Compound, Space group, Method, Remark, "Energy of mixing ΔE_mix (reference states: Cu2ZnSiS2Te2 and Ag2ZnSiS2Te2, both in space group Fmm2) [meV per atom]"
CuAgZnSiS2Te2, C2, optB88-vdW, doubtful: it includes the strain energy of another functional's geometry, 3.703